First-principles data

| Crystal | Symmetry | Method | Remark | Result |
|---|---|---|---|---|
| Mg2HgZn2Se5 | I-4m2 | DFT (PBEsol) | doubtful | ⟨ε_∞⟩ 7.084; mean long-wavelength refractive index 2.662 |
| Ti3O2 | R-3c, rhombohedral | r2SCAN meta-GGA | - | shear modulus μ 120 GPa; Young's modulus (Y) 304 GPa |
| Ho2S3 | Pnma | r2SCAN meta-GGA | - | volume 21.2 Å3/atom |
| HfW5Ga2 | P-4m2 | DFT (PBEsol) | - | volume 15.7 Å3/atom |